Mo4S5Se3 (Pm), Pm order with 55% unlike pairs; DFT-LDA (remark: doubtful: it includes the strain energy of another functional's geometry); energy relative to the Pm ordering with 50% unlike pairs: -1.173 meV per atom